Simulation summary

Compound; Space group; Method; Result
orthorhombic Ba4Se3Te; Pmmm, orthorhombic; PBEsol; "cell volume V 294.5 Å³; number of formula units Z 1"
rhombohedral Rb3Sc3TiS8; R-3m, rhombohedral; r2SCAN+rVV10; unit cell volume (hexagonal axes, 45 atoms) 1109 Å³
tetragonal Ga3P2As; I-4m2, tetragonal; PBEsol; "unit cell volume 250.9 Å³; number of atoms in the cell 12; volume per atom 20.91 Å³"
Cs2TaBr4I2; I4/mmm; vdW-DF2; "volume of the conventional unit cell 721.6 Å³; number of formula units Z 2; volume per atom 40.09 Å³"